ThCr2Si2-type LaPd2As2 | PBEsol | unit cell volume: 190.9 Å³ | number of formula units Z: 2
rhombohedral NbSiC2 in R3m | r²SCAN+rVV10 | volume of the conventional unit cell (hexagonal axes, Z = 3): 152.4 Å³
tetragonal Sc2Ni8ZnAu in P-4m2 | PET-OMat-S (machine-learned potential) | unit cell volume: 156.1 Å³ | number of atoms in the cell: 12 | volume per atom: 13.00 Å³
orthorhombic K2AuAs in Cmcm | PET-OMAD-S+D3(BJ) (machine-learned potential) | unit-cell volume: 419.5 Å³ | number of formula units Z: 4
rhombohedral Zr2Rh4AlBi in R-3m | rVV10 | unit cell volume (hexagonal axes, 24 atoms): 427.3 Å³ | volume per atom: 17.80 Å³
orthorhombic Be2VN3 in Cmc21 | r²SCAN | unit cell volume: 207.4 Å³ | number of atoms in the cell: 24 | volume per atom: 8.640 Å³
TaOCl2 in C2/m | HSE06+D3 | unit cell volume: 310.2 Å³ | number of formula units Z: 4 | volume per atom: 19.39 Å³
tetragonal Sr2NiO3I in P4/nmm | r²SCAN | cell volume V: 255.3 Å³ | number of atoms in the cell: 14 | volume per atom: 18.23 Å³
orthorhombic Ge5SiC4 in Imm2 | r²SCAN | unit cell volume: 277.2 Å³ | number of atoms in the cell: 20 | volume per atom: 13.86 Å³
monoclinic CoMnO3(OH) in P21 | r²SCAN+U | conventional cell volume: 110.5 Å³ | number of formula units Z: 2
monoclinic CuMn2AsSe4 in Cm | PBEsol | volume of the conventional unit cell: 360.1 Å³ | number of formula units Z: 2
orthorhombic KH2PO4 in Fdd2 | HSE06 | cell volume V (64 atoms): 803.2 Å³ | volume per atom: 12.55 Å³
hexagonal SrHfSi3O9 in P-6c2 | PBEsol | volume of the unit cell (28 atoms): 380.0 Å³
tetragonal CsBe4As3 in P4/mmm | mBEEF | conventional cell volume (8 atoms): 152.1 Å³ | volume per atom: 19.02 Å³
tetragonal LaMn2AlGaGe in P4mm | PBEsol | volume of the unit cell (6 atoms): 107.2 Å³
orthorhombic InBiO4 in Cmcm | r²SCAN | unit cell volume (24 atoms): 365.8 Å³
orthorhombic SrNiPaS3 in Cmcm | r²SCAN | unit cell volume: 511.2 Å³ | number of formula units Z: 4
CeCrPO in P4/nmm | r²SCAN | cell volume (8 atoms): 130.5 Å³
cubic Mn in Im-3m | PBEsol | unit cell volume (2 atoms): 20.76 Å³
InW in Pm-3m | r²SCAN | unit-cell volume: 35.67 Å³ | number of formula units Z: 1 | volume per atom: 17.83 Å³
L12 PtPd3 | rSCAN | volume of the unit cell (Z = 1): 59.89 Å³
L10 FePt in P4/mmm | vdW-DF2 | volume of the conventional unit cell (2 atoms): 30.62 Å³
orthorhombic AtBr2Cl in Cmc21 | r²SCAN+D3(BJ) (remark: doubtful: it relaxed to a cell whose proportions differ from the given one's by over 8%) | conventional cell volume: 547.6 Å³ | number of formula units Z: 4
NaSrRuTcO6 in R3 | r²SCAN | unit-cell volume (hexagonal axes, 30 atoms): 348.3 Å³ | volume per atom: 11.61 Å³
trigonal SnO2 in P3221 | SevenNet-0 (machine-learned potential) | cell volume: 159.1 Å³ | number of atoms in the cell: 9
BaSiTe3 in P-1 | PBEsol | unit-cell volume: 349.9 Å³ | number of formula units Z: 2
NiMn4N5 in R-3m | r²SCAN | cell volume V (hexagonal axes, Z = 3): 270.3 Å³
orthorhombic Cd3CoSe2S2 in Amm2 | PBE | conventional cell volume: 411.8 Å³ | number of atoms in the cell: 16
orthorhombic V2Cl in C222 | PET-OMAD-S (machine-learned potential) | unit cell volume: 85.25 Å³ | number of formula units Z: 2 | volume per atom: 14.21 Å³
Ca2STe in R3m | HSE06 | unit cell volume (hexagonal axes): 447.3 Å³ | number of formula units Z: 3 | volume per atom: 37.27 Å³
monoclinic RbC2O2 in C2/m | r²SCAN | volume of the conventional unit cell (Z = 4): 327.4 Å³ | volume per atom: 16.37 Å³
Pt8AgAu in P2/m | PBEsol | cell volume V (10 atoms): 153.2 Å³